First-principles data

crystal	symmetry	case	method	remark	result	observed
β-bismuth ferrite	Pnma	-	r2SCAN+U	-	density 8.64 g/cm³; energy above competing phases 23 meV/atom	BiFeO3 (R3c): density 8.4 g/cm³
tetragonal PbHfO$_4$	I4$_1$/a	-	r²SCAN	-	density 10.36 g/cm³; energy above competing phases 54 meV/atom; cohesive energy 5.75 eV/atom	-
rhombohedral CaMo$_3$P	R$\bar{3}$m	-	r²SCAN	-	density 6.36 g/cm³; energy above competing phases 106 meV/atom; cohesive energy 4.91 eV/atom; states at Fermi level 0.39 per eV per atom	-
tetragonal Cs$_2$MgCl$_4$	I4/mmm	-	r²SCAN	-	density 3.25 g/cm³; energy above competing phases -4 meV/atom; cohesive energy 3.46 eV/atom	-
orthorhombic Al$_4$P$_2$AsSb	Pmm2	-	HSE06	-	density 3.296 g/cm³; mean distance to the nearest neighbour 2.436 Å; lattice constant a 4.025 Å; lattice constant b 8.062 Å; lattice constant c 5.691 Å; mean distance from Al to its 4 nearest neighbours 2.469 Å	-
orthorhombic Si$_2$SeS	Pmc2$_1$	-	r2SCAN+D4	-	density 3.36 g/cm³; energy above competing phases 427 meV/atom	-
amorphous Si66Ba18Al16 oxynitride with 59% N	-	-	r2SCAN+rVV10	a learned potential made the glass	density 3.53 g/cm³	-
cubic NdNi2Cd20	Fd-3m	-	r²SCAN	-	density 8.85 g/cm³; energy above competing phases -1 meV/atom; states at Fermi level 0.32 per eV per atom	-
orthorhombic YCo$_4$Ga	Cccm	-	r²SCAN	-	density 7.52 g/cm³; cohesive energy 4.52 eV/atom; states at Fermi level 0.797 per eV per atom	-
orthorhombic VWO$_4$	Pmn2$_1$	superlattice period 2 + 2	r²SCAN	-	density 7.215 g/cm³; mean distance to the nearest neighbour 1.911 Å; lattice constant a 2.851 Å; lattice constant b 9.914 Å; lattice constant c 4.866 Å; mean distance from V to its 6 nearest neighbours 1.991 Å	-
tetragonal LaZrN$_2$	P4/mmm	-	r²SCAN	-	density 7.049 g/cm³; mean distance to the nearest neighbour 2.472 Å; lattice constant a 3.507 Å; lattice constant c 4.944 Å; mean distance from the La site to its 6 nearest neighbours 2.477 Å	-
RhBe2B	Pnma	-	r²SCAN	-	density 6.27 g/cm³; energy above competing phases 82 meV/atom; cohesive energy 5.18 eV/atom; states at Fermi level 0.19 per eV per atom	-